formula	space group	theory	remark	result
L12 Pd3Au	-	r²SCAN+rVV10	-	unit-cell volume (4 atoms) 61.25 Å³
C54 titanium disilicide	#70	HSE06	-	cell volume V (Z = 8) 332.7 Å³
VCo2Ni	P4/mmm	r²SCAN	-	unit-cell volume 43.52 Å³; number of atoms in the cell 4
monoclinic Ba2SiSe2S2	#11	r²SCAN+rVV10	-	volume of the conventional unit cell (Z = 2) 396.6 Å³; volume per atom 28.33 Å³
orthorhombic Mo3CP	#63	r²SCAN+D3(BJ)-ATM	-	cell volume V (Z = 4) 253.3 Å³; volume per atom 12.66 Å³
rock-salt stannous telluride	-	PET-MAD-S 1.6 (machine-learned potential)	-	unit cell volume (8 atoms) 260.7 Å³; volume per atom 32.59 Å³
Cs2RbI3	P-3m1	r²SCAN	-	volume of the unit cell (Z = 1) 337.2 Å³
MgV2O6	C2	r²SCAN+U	-	volume of the unit cell 402.7 Å³; number of atoms in the cell 18; volume per atom 22.37 Å³
tetragonal InAlGe2	#123	PET-OMAD-S (machine-learned potential)	doubtful: it relaxed to a cell whose proportions differ from the given one's by over 8%	volume of the conventional unit cell 78.74 Å³; number of formula units Z 1
tetragonal PaNS	#129	r²SCAN	-	cell volume 98.34 Å³; number of formula units Z 2; volume per atom 16.39 Å³
tetragonal MgMnTe2	#115	r²SCANh	-	volume of the unit cell (Z = 1) 131.1 Å³
orthorhombic Nb14PdPt	#65	r²SCAN	-	cell volume V (32 atoms) 562.6 Å³
Cu2BeSiTe4	I-4	r²SCAN+rVV10	-	conventional cell volume (16 atoms) 395.0 Å³; volume per atom 24.69 Å³
AuRhO2	P63/mmc	PBEsol	-	unit cell volume (8 atoms) 101.5 Å³
Au4GeBi2	P21/m	r²SCAN	-	volume of the unit cell (14 atoms) 321.4 Å³
trigonal gallium monoselenide (GaSe)	#164	vdW-DF-cx	-	unit-cell volume 98.08 Å³; number of formula units Z 2
monoclinic C8H14Cu2N6O5	#15	r²SCAN+rVV10	-	unit cell volume (140 atoms) 1232 Å³
tetragonal Y2Co5Sb2	#123	LDA	-	conventional cell volume 144.6 Å³; number of atoms in the cell 9; volume per atom 16.07 Å³
monoclinic lead pyroantimonate (Pb2Sb2O7)	#12	SOGGA	-	unit cell volume 401.8 Å³; number of atoms in the cell 22; volume per atom 18.26 Å³
ScCuSSe	P3m1	PBEsol	-	unit cell volume (Z = 1) 76.66 Å³; volume per atom 19.16 Å³
orthorhombic InPb	#70	AM05	-	cell volume V 457.9 Å³; number of formula units Z 8
tetragonal Nb3Fe2Pd	#123	MACE-MPA-0 (machine-learned potential)	-	volume of the conventional unit cell (Z = 1) 91.55 Å³; volume per atom 15.26 Å³
Li2MnF4	I4/mmm	r²SCAN+U	-	cell volume 150.4 Å³; number of atoms in the cell 14; volume per atom 10.74 Å³
orthorhombic Nb3Ru	#71	PET-MAD-S 1.6 (machine-learned potential)	-	cell volume (8 atoms) 134.9 Å³
trigonal In9AlGa2Se12	#157	PBE+D3(BJ)	-	unit-cell volume (Z = 1) 671.9 Å³
cubic TiAu3	#221	r²SCAN	-	cell volume V (4 atoms) 70.11 Å³; volume per atom 17.53 Å³
tetragonal copper(II) sulphide (CuS)	#131	PBE	-	cell volume (4 atoms) 73.12 Å³
orthorhombic LuCoC2	#38	AM05	-	unit cell volume 88.48 Å³; number of formula units Z 2
orthorhombic LiVF3	#36	r²SCAN+U	-	volume of the conventional unit cell 224.6 Å³; number of formula units Z 4; volume per atom 11.23 Å³
zircon-type hafnium(IV) silicate	-	HSE06	-	volume of the conventional unit cell (24 atoms) 255.9 Å³
monoclinic CaGeP2S6	#7	r²SCAN+rVV10	-	cell volume (20 atoms) 433.4 Å³; volume per atom 21.67 Å³
triclinic PdTe2Se4I2	#2	r²SCAN+rVV10	-	conventional cell volume (9 atoms) 279.7 Å³